According to r2SCAN+rVV10, Si-Ca-O-N glass (cation ratio Si:Ca = 81:19, N/(N+O) = 0.77) (remark: a learned potential made the glass) has a mass density ρ_m of 2.958 g cm⁻³, an elastic modulus of 174.711 GPa, a ⟨CN_cation⟩ of 4.450, a mean bond length of 1.943 Å and a formation energy relative to the pure elements of -1.582 eV atom⁻¹. According to r2SCAN meta-GGA, ZrNbCu (P4/nmm, #129) has a resistivity–mean free path product along the worst axis of 19.0 ×10⁻¹⁶ Ω m². According to r2SCAN+U, CaPuCl6 (R-3, #148) has a formation energy relative to the convex hull of 7 meV per atom and a mass per unit volume of 3.53 g cm⁻³. According to HSE06+SOC, holes in the valence band of KMgBi (P4/nmm, #129) has a maximum PF/τ at 300 K of 5.9 ×10¹⁰ W/(m K² s), a maximum PF/τ at 600 K of 11 ×10¹⁰ W/(m K² s) and a maximum PF/τ at 900 K of 19 ×10¹⁰ W/(m K² s). At the r2SCAN meta-GGA level, La2IrAu (R-3m) shows a bulk modulus of 65 GPa. At the r2SCAN+SOC level, C15H13ClN2O2S (P-1, #2) shows a valence-band spin-splitting energy of 0.00 meV, a valence-band spin-splitting constant of 0.00 eV Å, a conduction-band spin splitting of 0.00 meV and a conduction-band spin-splitting coefficient α of 0.00 eV Å. According to r2SCAN+rVV10, TlGeTe2 (P21/c) has a bulk modulus of 17 GPa. According to DFT (PBEsol), BeZn2S3 (P3m1) (at 1 GPa) has a calculated bandgap of 2.78 eV.